Computed values

When CuPdO2 [Pmmm] is calculated with HSE06, the conventional cell volume (Z = 1) is 46.72 Å³ and the volume per atom is 11.68 Å³. When InAl3Sb2As2 [R3m] is calculated with PET-OMAD-S (machine-learned potential), the conventional cell volume (hexagonal axes, 24 atoms) is 654.1 Å³. When LiCa2NSe [P4/mmm] is calculated with vdW-DF, the conventional cell volume is 97.39 Å³ and the number of formula units Z is 1. We ran r²SCAN on TiNbO4 [I-4m2] and found that its conventional cell volume is 148.5 Å³ and its number of atoms in the cell is 12. We ran r²SCAN on NaAu3O4 [Pm-3n] and found that its conventional cell volume (16 atoms) is 208.2 Å³. When CuAu [Imma] is calculated with r²SCAN, the conventional cell volume (Z = 20) is 581.2 Å³. We ran r²SCAN on Y2PaRu2 [Immm] and found that its conventional cell volume is 229.0 Å³, its number of formula units Z is 2 and its volume per atom is 22.90 Å³. When Ag2AlBO4 [I-4] is calculated with r²SCAN, the conventional cell volume is 173.8 Å³ and the number of formula units Z is 2. When Rh4Pt2AuBe3 [P4mm] is calculated with PBEsol, the conventional cell volume is 123.1 Å³ and the number of formula units Z is 1. We ran PET-OMat-S (machine-learned potential) on Sc2HfN2 [Immm] and found that its conventional cell volume is 140.9 Å³, its number of atoms in the cell is 10 and its volume per atom is 14.09 Å³. We ran r2SCAN+rVV10 on CsSnSe2S [P-1] and found that its conventional cell volume is 319.0 Å³ and its number of formula units Z is 2. We ran r²SCAN on Be3ZnSe4 [P-43m] and found that its conventional cell volume is 148.6 Å³ and its number of atoms in the cell is 8.